According to r2SCAN meta-GGA, Zr2PS [R3m, rhombohedral] has a free-carrier plasma energy without interband screening of 4.24 eV, a lowest of the three principal unscreened plasma energies of 4.00 eV, a lowest plasmon energy of 19.42 eV, a plasmonic FOM (−Re ε/Im ε) at 633 nm of 0.34, a solar energy absorption of an opaque layer of 43 % and a VLT (10 nm film) of 33 %.